1. ThU2O6 [Immm]: r2SCAN meta-GGA total magnetic moment per formula unit 0.00 Bohr magnetons
2. Mn<sub>2</sub>CoAl [P4mm, #99]: GGA-PBEsol (remark: doubtful: a reported test of magnetic order or of stability may not show what is said of it) total spin moment per formula unit 2.10 μB
3. Mn<sub>5</sub>Ir<sub>4</sub>Pd<sub>11</sub>B [P4/mmm, #123]: GGA-PBE (remark: another spin order may be lower) net moment 19.45 μB/formula unit
4. Mn<sub>5</sub>P<sub>3</sub> [I4/mcm, #140]: r2SCAN meta-GGA (remark: another spin order may be lower) magnetic moment 14.25 μB per formula unit
5. rhodium monoboride [P6<sub>3</sub>/mmc, #194]: GGA-PBE total magnetic moment per formula unit 0.00 Bohr magnetons
6. Cs<sub>10</sub>Si<sub>4</sub>Te<sub>3</sub> [P-42m, #111]: r2SCAN+rVV10 total spin moment 0.00 μB/formula unit
7. TiBi [P4/nmm, #129]: r2SCAN+D4 net moment 0.00 μB/formula unit
8. AgFeNiAl [F-43m, #216]: GGA-PBEsol (remark: another spin order may be lower) magnetic moment 3.15 μB/formula unit
9. LaCO [C2/m]: HSE06 hybrid DFT total magnetic moment 0.00 μB per formula unit
10. andalusite-type Al<sub>2</sub>GeO<sub>5</sub>: HSE06 hybrid DFT magnetic moment per formula unit 0.00 μB
11. Hf<sub>3</sub>Ge<sub>2</sub>SiO<sub>12</sub> [C2/c, #15]: r2SCAN meta-GGA magnetic moment per formula unit 0.00 μB
12. Al$_{2}$Fe$_{10}$Sm [Immm]: r2SCAN meta-GGA (remark: 4f moments left out) magnetic moment per formula unit 24.34 μB